First-principles data

Compound, Symmetry, Functional, Result
C3H2N2O3, P21/c, r²SCAN+rVV10, electron density of states mass 11 m_e; effective density of conduction states at 300 K 9.6e+20 per cm³; distance to the next conduction band 0.00 eV; hole mass 2.6 m_e; hole density of states mass 4.9 m_e; effective density of valence states at 300 K 2.7e+20 per cm³
Pu2P3N7, P21212, DFT-r2SCAN, electron density of states mass 8.7 m_e; effective density of conduction states at 300 K 6.5e+20 per cm³; distance to the next conduction band of its spin 0.00 eV; distance to the conduction bottom of the other spin 1.20 eV; hole mass 16 m_e; hole density of states mass 9.2 m_e
BaSnB2O6, R-3, DFT-r2SCAN, electron density of states mass 0.72 m_e; effective density of conduction states at 300 K 1.5e+19 per cm³; distance to the next conduction band 2.16 eV; hole mass 5.5 m_e; hole density of states mass 13 m_e; effective density of valence states at 300 K 1.2e+21 per cm³
LaKCs2Cl6, P21/c, r²SCAN+rVV10, electron density of states mass 33 m_e; effective density of conduction states at 300 K 4.8e+21 per cm³; distance to the next conduction band 0.00 eV; hole mass 23 m_e; hole density of states mass 18 m_e; effective density of valence states at 300 K 1.9e+21 per cm³
TlCrSn2Cl8, P-1, r²SCAN+U+rVV10, electron density of states mass 3.0 m_e; effective density of conduction states at 300 K 1.3e+20 per cm³; distance to the next conduction band of its spin 0.09 eV; distance to the conduction bottom of the other spin 1.02 eV; hole mass 1.6 m_e; hole density of states mass 2.1 m_e
Sb2Te2S, R-3m, r²SCAN+rVV10, electron density of states mass 0.11 m_e; effective density of conduction states at 300 K 8.8e+17 per cm³; distance to the next conduction band 0.37 eV; hole mass 0.16 m_e; hole density of states mass 0.14 m_e; effective density of valence states at 300 K 1.3e+18 per cm³
TiAl2Br8, Pnnm, r²SCAN+U+rVV10, electron density of states mass 9.8 m_e; effective density of conduction states at 300 K 7.7e+20 per cm³; distance to the next conduction band of its spin 0.00 eV; hole density of states mass 13 m_e; effective density of valence states at 300 K 1.2e+21 per cm³; distance to the next valence band of its spin 0.00 eV
GaCo2V2Sb, I-42d, DFT-r2SCAN, electron density of states mass 1.0 m_e; effective density of conduction states at 300 K 2.5e+19 per cm³; distance to the next conduction band 0.00 eV; hole mass 1.9 m_e; hole density of states mass 4.1 m_e; effective density of valence states at 300 K 2.1e+20 per cm³
Ba2LaMoO6, C2/m, r²SCAN+U, electron density of states mass 2.1 m_e; effective density of conduction states at 300 K 7.4e+19 per cm³; distance to the next conduction band of its spin 0.20 eV; hole mass 6.9 m_e; hole density of states mass 13 m_e; effective density of valence states at 300 K 1.2e+21 per cm³
C11H9F3N4O2, P-1, r²SCAN+rVV10, electron density of states mass 9.6 m_e; effective density of conduction states at 300 K 7.4e+20 per cm³; distance to the next conduction band 0.05 eV; hole mass 16 m_e; hole density of states mass 8.4 m_e; effective density of valence states at 300 K 6.1e+20 per cm³
InKFr2F6, Fm-3m, DFT-r2SCAN, electron density of states mass 0.46 m_e; effective density of conduction states at 300 K 7.9e+18 per cm³; distance to the next conduction band 2.67 eV; hole mass 6.4 m_e; hole density of states mass 26 m_e; effective density of valence states at 300 K 3.3e+21 per cm³
Li2AgPtF8, Cmmm, DFT-r2SCAN, electron density of states mass 16 m_e; effective density of conduction states at 300 K 1.5e+21 per cm³; distance to the next conduction band of its spin 1.46 eV; hole mass 5.0 m_e; hole density of states mass 14 m_e; effective density of valence states at 300 K 1.3e+21 per cm³
CrPaP2O8, C2/m, r²SCAN+U, electron density of states mass 13 m_e; effective density of conduction states at 300 K 1.2e+21 per cm³; distance to the next conduction band of its spin 0.20 eV; distance to the conduction bottom of the other spin 0.49 eV; hole mass 17 m_e; hole density of states mass 17 m_e
Bi2TlRbCs2, Ibam, r²SCAN+rVV10, electron density of states mass 0.12 m_e; effective density of conduction states at 300 K 9.9e+17 per cm³; distance to the next conduction band 0.39 eV; hole mass 1.2 m_e; hole density of states mass 2.3 m_e; effective density of valence states at 300 K 8.8e+19 per cm³
GdMoO4Cl, C2/m, DFT-r2SCAN, electron density of states mass 1.6 m_e; effective density of conduction states at 300 K 4.9e+19 per cm³; distance to the next conduction band of its spin 0.28 eV; hole mass 1.8 m_e; hole density of states mass 9.9 m_e; effective density of valence states at 300 K 7.8e+20 per cm³
RbLi3Pa4O12, Im-3, DFT-r2SCAN, electron density of states mass 4.5 m_e; effective density of conduction states at 300 K 2.4e+20 per cm³; distance to the next conduction band 0.14 eV; hole mass 3.5 m_e; hole density of states mass 10 m_e; effective density of valence states at 300 K 8.3e+20 per cm³
CsEr5S8, C2/m, r²SCAN+rVV10, electron density of states mass 0.84 m_e; effective density of conduction states at 300 K 1.9e+19 per cm³; distance to the next conduction band 0.44 eV; hole mass 1.3 m_e; hole density of states mass 2.0 m_e; effective density of valence states at 300 K 6.9e+19 per cm³
Zn3HgO4, Pmn21, DFT-r2SCAN, electron density of states mass 0.059 m_e; effective density of conduction states at 300 K 3.6e+17 per cm³; distance to the next conduction band 2.89 eV; hole mass 1.6 m_e; hole density of states mass 2.0 m_e; effective density of valence states at 300 K 7.2e+19 per cm³
Cs2RbCaF5, Immm, DFT-r2SCAN, electron density of states mass 0.53 m_e; effective density of conduction states at 300 K 9.5e+18 per cm³; distance to the next conduction band 0.68 eV; hole mass 7.6 m_e; hole density of states mass 9.6 m_e; effective density of valence states at 300 K 7.5e+20 per cm³
MgRbBr3, P63/mmc, r²SCAN+rVV10, electron density of states mass 0.31 m_e; effective density of conduction states at 300 K 4.3e+18 per cm³; distance to the next conduction band 0.77 eV; hole mass 1.4 m_e; hole density of states mass 1.3 m_e; effective density of valence states at 300 K 3.8e+19 per cm³
SnSrSe3, Pnma, r²SCAN+rVV10, electron density of states mass 0.91 m_e; effective density of conduction states at 300 K 2.2e+19 per cm³; distance to the next conduction band 0.00 eV; hole mass 0.75 m_e; hole density of states mass 1.7 m_e; effective density of valence states at 300 K 5.6e+19 per cm³
Ga2Sr3N4, C2/c, DFT-r2SCAN, electron density of states mass 0.25 m_e; effective density of conduction states at 300 K 3.2e+18 per cm³; distance to the next conduction band 0.36 eV; hole mass 0.95 m_e; hole density of states mass 1.4 m_e; effective density of valence states at 300 K 4.1e+19 per cm³
PaAc2Cs2Se6, C2/m, r²SCAN+rVV10, electron density of states mass 5.0 m_e; effective density of conduction states at 300 K 2.8e+20 per cm³; distance to the next conduction band of its spin 0.00 eV; distance to the conduction bottom of the other spin 0.14 eV; hole density of states mass 13 m_e; effective density of valence states at 300 K 1.2e+21 per cm³
EuNaP4O12, P21/c, DFT-r2SCAN, electron density of states mass 14 m_e; effective density of conduction states at 300 K 1.3e+21 per cm³; distance to the next conduction band of its spin 0.00 eV; distance to the conduction bottom of the other spin 3.82 eV; hole density of states mass 17 m_e; effective density of valence states at 300 K 1.8e+21 per cm³